Calculated properties

We ran LDA on NaTlSe2 [P-6m2] and found that its unit cell volume is 104.9 Å³ and its number of formula units Z is 1.

We ran MACE-MPA-0 (machine-learned potential) on tetragonal NiAgPt$_2$ [No. 123] and found that its cell volume V is 59.86 Å³ and its number of formula units Z is 1.

We ran r²SCAN on tetragonal Nb$_3$C$_2$ [No. 127] and found that its volume of the unit cell is 121.3 Å³ and its number of formula units Z is 2.

When trigonal Zn$_2$Pb$_3$SnS$_6$ [No. 156] is calculated with HSE06 (remark: doubtful: it relaxed to a cell whose proportions differ from the given one's by over 8%), the unit cell volume (Z = 1) is 303.0 Å³.

When orthorhombic Cu$_3$In [No. 59] is calculated with r²SCAN+rVV10, the unit cell volume is 109.0 Å³, the number of atoms in the cell is 8 and the volume per atom is 13.62 Å³.

When Mn2SiO4 [Pnma] is calculated with HSE06, the volume of the conventional unit cell is 325.1 Å³ and the number of atoms in the cell is 28.

We ran PBE on B2 TaRu [No. 221] and found that its cell volume V is 31.78 Å³, its number of atoms in the cell is 2 and its volume per atom is 15.89 Å³.

When trigonal Np$_2$TaRh$_9$ [No. 164] is calculated with PBEsol, the conventional cell volume is 180.6 Å³ and the number of formula units Z is 1.